Simulation summary

When S on the O site (S_O) in amorphous WO (atomic ratio W:O = 25:75) (mean over sites) is calculated with DFT-HSE06 (remark: this method failed its lab check; a learned potential made the glass), the effective U for charge state +1 is -1.05 eV.
When Mg on Sc's site in ScVO2(SeO3)2 in P21/c (in the growth that favours it most) is calculated with r2SCAN with HSE06 band edges (remark: further charges may be stable), the formation energy with the Fermi level at midgap is 0.78 eV.
We ran DFT-PBEsol on tetragonal MgZrGa2 in P4/mmm (remark: without LO-TO splitting) and found that its highest phonon wavenumber at q = 0 (without LO–TO splitting) is 305 cm-1.
We ran DFT-r2SCAN on orthorhombic Ba2Y3Si2O8F5 in Pba2 and found that its single-crystal elastic constant C44 is 46.6 GPa, its single-crystal elastic constant C55 is 43.0 GPa and its single-crystal elastic constant C66 is 54.1 GPa.
When free carriers (electrons) in tetragonal AgScCr2O8 in I-4m2 is calculated with HSE06+SOC, the maximum power factor divided by relaxation time at 300 K is 4.5 ×10¹⁰ W/(m K² s), the maximum power factor divided by relaxation time at 600 K is 12 ×10¹⁰ W/(m K² s) and the maximum power factor divided by relaxation time at 900 K is 21 ×10¹⁰ W/(m K² s).
When the (001) surface of SrZrO3 in C2/c (8.3 Å film) is calculated with DFT-HSE06, the calculated min. direct gap is 5.063 eV.
When orthorhombic CuSnSbS4 in Imma (at 300 K) is calculated with DFT-r2SCAN, the heat-carrier mean free path (median) is 44 nm, the median speed of heat-carrying phonons is 2.1 km s⁻¹ and the median τ of heat-carrying phonons is 17 ps.
We ran G0W0 from r2SCAN on Pd2Se3 in Pbcn and found that its G0W0 electron lifetime at 2 eV is 2.6 fs, its hot-electron inelastic mean free path at 2 eV calculated with G0W0 is 0.6 nm, its hot-electron inelastic mean free path at 5 eV calculated with G0W0 is 1.1 nm, its hot-hole lifetime at 2 eV (G0W0) is 5.8 fs and its G0W0 hole inelastic mean free path at 2 eV is 1.1 nm.
When orthorhombic Sc2Zn2Ga3 in Cmcm is calculated with DFT-r2SCAN, the Sc 3d PDOS at E_F (states/eV/Sc atom) is 0.71, the Zn 3d PDOS at E_F (states/eV/Zn atom) is 0.009, the Ga 4s PDOS at E_F (states/eV/Ga atom) is 0.014 and the Ga 4p PDOS at E_F (states/eV/Ga atom) is 0.18.
We ran SevenNet-0 (machine-learned potential) on rhombohedral CdSn2As2 in R-3m (+4.5% shear strain between [11-20] and [1-100]) and found that its min. optical phonon freq. at Γ (imag. as negative) is 32.42 cm-1.
We ran r2SCAN+rVV10 on monoclinic LiTl3Pa2Se6 in C2/m and found that its E above hull is 42 meV atom⁻¹, its atomisation energy per atom is 4.37 eV per atom, its crystal density is 7.45 g/cc and its ΔE_f with SOC is -1.114 eV per atom.
When CdIn4As4Se in R3m is calculated with TASK, the TASK-calculated energy separation between the lowest direct gap and the fundamental gap is 0.00 eV.